DFT results

KMn(SO4)2 (P-1) / r2SCAN+U / mean atomic volume 14 Å³/atom
Fd-3m LiGa(110) on C2/m Al2O3(100) / r2SCAN+rVV10 with HSE06 band edges (remark: this method failed a lab check: a barrier's change between two metals on one substrate) / Schottky barrier to the conduction band 1.88 eV / Schottky barrier to the valence band 4.76 eV
Li4Ta3NbO12 (R3), interstitial H / r2SCAN with HSE06 band edges / ZPL for capture of a valence-band hole (initial charge state 0) 4.23 eV / Franck-Condon shift dFC for capture of a hole by a center of charge 0 0.87 eV / mean energy of the phonons coupled to hole capture by a centre of charge 0 89 meV / lower-bound estimate of the Huang–Rhys parameter S for hole trapping in charge state 0 9.8 / classical activation barrier to radiationless hole capture at a centre of charge 0 3.24 eV / vertical emission energy for radiative hole capture by the 0 state 3.36 eV
Co₃Ag₃Sb₄ (#123) / r2SCAN+rVV10 / mean atomic volume 19 Å³/atom
Heusler Co₂NbAl(111) surface / DFT (r2SCAN) / surface energy 3.0 J/m^2
PdGeSeS2 (C2/m), Ni on Pd's site / hybrid DFT (HSE06) / (+/0) CTL above the VBM 0.03 eV / donor ionization energy (+/0) 2.01 eV
CuSn₂ (#225) / Ziman's formula (on r2SCAN's electron-phonon coupling, with PBEsol's spin-orbit correction) / d ln ρe-ph/dT at T = 300 K (r2SCAN, SOC-corrected where applicable) 0.344 % per K
8H perovskite NaBa₄Ru₃O₁₂, at 300 K / DFT (r2SCAN) / 3rd-order/2nd-order force ratio in percent for thermal displacements with classical statistics 17 / 4ph percentage of the scattering rate of heat-carrying modes 9 / tunnelling contribution as a percentage of thermal conductivity 16
Zr(HPO3)2 (P-3m1) / r2SCAN+rVV10 / calculated Eg (1L) 4.96 eV
Mn₂NbSn (#225) / DFT (r2SCAN) / total magnetic moment per atom 1.4 μ_B/atom
CoHf₆Br₁₅ (#229) / r2SCAN+rVV10 / E_above_hull 0.0 meV/atom / cohesive energy 4.55 eV atom⁻¹ / ρ_calc 6.52 g/cm³ / E_form (SOC) -1.481 eV atom⁻¹
Pr₂Mo₄O₁₅ (#2) / DFT (r2SCAN) / B/G ratio 2.63 / speed of sound (longitudinal) 4.21 km/s / transverse sound velocity 2.11 km/s / average sound velocity 2.37 km/s / T_Debye 282 K / lower limit of lattice thermal conductivity 0.75 W/m·K
Sc4Ni2IrCu (R-3m) / DFT (r2SCAN) / 400–700 nm absorption cross section per volume of a sphere in water in the small-particle limit 22 μm²/μm³ / 700–1350 nm absorption cross section per volume of a sphere in water in the small-particle limit 7.6 μm²/μm³
HfPt₂ (#225) / DFT (r2SCAN) / mean atomic volume 20 Å³/atom
KLiGaI3 (P21/m) / r2SCAN+rVV10 / heat of formation -1.1 eV atom⁻¹
cubic yttrium sesquioxide, Hᵢ-Ge_Y associate / hybrid DFT (HSE06) / association energy for Fermi level at the host's own trapped hole's level (energy cost of separating the pair) 0.31 eV / association energy for Fermi energy at mid-gap (energy cost of separating the pair) 0.31 eV / association energy for neutral pair from neutral constituents (energy cost of separating the pair) 3.28 eV
SbAsTe₃ (#12) / HSE06 + SOC / S (undoped, 300 K) 109 μV/K / S (undoped, 600 K) -43 μV/K / S (undoped, 900 K) -83 μV/K
Hf₃Zr₃PtCu (#146) / PET-OMat-S (machine-learned potential) / bulk modulus B 114 GPa
RuTi (#166) / hybrid DFT (HSE06) / density of states N(E) averaged over approximately EF ± 0.4 eV 0.153 states/eV per atom
VMoFe (#129) / MACE-MPA-0 (machine-learned potential) / bulk modulus B 263 GPa
Y₃PdNiCuIn₃ (#174) / SevenNet-0 (machine-learned potential) / heat of formation -0.6 eV atom⁻¹
HfCuGa(0001) surface (#194), CuGa termination above Hf / DFT (r2SCAN) / WF 4.7 eV
LiAcOTe (#129) / DFT (r2SCAN) / me* (∥ ab) 0.31 m0 / electron effective mass along the c axis 0.83 m0
Zn₃Al₄ (#12) / DFT (r2SCAN) / 3d-projected local density of states at the Fermi level per eV per zinc atom 0.013 / 3p-projected local density of states at the Fermi level per eV per aluminum atom 0.31